Simulation summary

Calculations on cubic Pr$_{4}$MgCo (F$\bar{4}$3m) with r2SCAN yield a largest sphere-integrated spin magnetic moment (4f moments omitted) of 0.91 μ_B, a mean spin-splitting energy over the uppermost 1 eV of the occupied bands of 0.022 eV, a mean spin-splitting energy over the first 1 eV of the unoccupied bands of 0.019 eV, a largest transport spin polarization of 11 % and a ΔE (lowest non-altermagnetic order minus lowest altermagnetic order) of 0.2 meV per magnetic atom.

With PBEsol, we obtain for Ga5P4As (I-4) a K$_{0}$ of 82 GPa.

Calculations on melt-quenched amorphous 75.1HfO$_{2}$·10.5Al$_{2}$O$_{3}$·14.4SiO$_{2}$ with r2SCAN+rVV10 (remark: a learned potential made the glass) yield a mass per unit volume of 7.514 g/cm³, a tensile modulus of 134.906 GPa, a mean coordination of the cations of 5.662, an average bond length d$_{avg}$ of 2.011 angstrom and a formation energy E$_{f}$ of -3.517 eV per atom.

With r2SCAN, we obtain for hexagonal La$_{2}$Co$_{2}$Br (P$\bar{6}$m2) an avg. Im ε$_{inter}$ for λ from 800 to 2500 nm of 19.

With r2SCAN, we obtain for tetragonal Sr$_{2}$MgPd$_{4}$As$_{3}$ (P$\bar{4}$m2) a ρλ along the worst axis of 28.1 ×10⁻¹⁶ Ω m².

With r2SCAN, we obtain for Ni2HoSi2 (I4/mmm) an Im ε$_{inter}$ at ħω = 0.5 eV of 52, an Im ε$_{inter}$ at ħω = 0.75 eV of 43, an Im ε$_{inter}$ at ħω = 1 eV of 24, an Im ε$_{inter}$ at ħω = 1.25 eV of 15, an Im ε$_{inter}$ at ħω = 1.5 eV of 13 and an Im ε$_{inter}$ at ħω = 2 eV of 9.5.

With r2SCAN, we obtain for Gd2CBr (P63/mmc) a total magnetic moment per atom of 3.69 μ_B/atom.

With r2SCAN, we obtain for monoclinic Dy$_{5}$S$_{7}$ (C2/m) an Im ε$_{inter}$ at ħω = 0.5 eV of 1.3, an Im ε$_{inter}$ at ħω = 0.75 eV of 3.7, an Im ε$_{inter}$ at ħω = 1 eV of 4.4, an Im ε$_{inter}$ at ħω = 1.25 eV of 3.4, an Im ε$_{inter}$ at ħω = 1.5 eV of 2.7 and an Im ε$_{inter}$ at ħω = 2 eV of 1.2.

Calculations on Ca5Au5Zn2 (C2/m) with r2SCAN yield an orbital-resolved DOS at E$_{F}$ for Ca 3d (eV⁻¹ per Ca atom) of 0.46, an orbital-resolved DOS at E$_{F}$ for Au 5d (eV⁻¹ per Au atom) of 0.047 and an orbital-resolved DOS at E$_{F}$ for Zn 3d (eV⁻¹ per Zn atom) of 0.005.

Calculations on monoclinic ReBrCl$_{6}$ (C2/c) with r2SCAN+rVV10 yield a total magnetic moment per atom of 0.00 μ_B/atom.

With r2SCAN+rVV10, we obtain for alpha-RhBi$_{2}$ an E$_{form}$ of -0.23 eV per atom.

Calculations on orthorhombic Tl$_{2}$U$_{2}$Se$_{5}$ (Cmce) with r2SCAN+rVV10 yield a total magnetic moment per atom of 0.44 μ_B/atom.

With r2SCAN+U, we obtain for UNbO5 (P2221) a theoretical band gap of 1.81 eV.

Calculations on hexagonal GdCo$_{5}$ (P6/mmm) with r2SCAN yield a cohesive energy of the solid of 4.67 eV per atom and a crystal density of 9.02 g/cm³. In experiments on it, the density is 8.86 g/cm³.

With r2SCAN+U, we obtain for monoclinic NiVO$_{4}$ (C2/m) a K$_{0}$ of 130 GPa.

Calculations on holes in BeGeAsP (Cc) with r2SCAN + SOC (remark: The undoped crystal's own electrons and holes change the coefficient by 10 μV/K or more up to 10¹⁸ per cm³ at 900 K, and the second set's often at heavier doping and lower temperature too. Those values hang on the gap, and on giving electrons and holes the same relaxation time. r2SCAN usually makes a gap too narrow. HSE06 gives these bands a gap of 1.33 eV) yield a thermoelectric power at 300 K and a carrier density of 1e+18 cm⁻³ of 402 uV/K, a thermoelectric power at 300 K and a carrier density of 1e+19 cm⁻³ of 225 uV/K, a thermoelectric power at 300 K and a carrier density of 1e+20 cm⁻³ of 106 uV/K and a thermoelectric power at 300 K and a carrier density of 1e+21 cm⁻³ of 38 uV/K.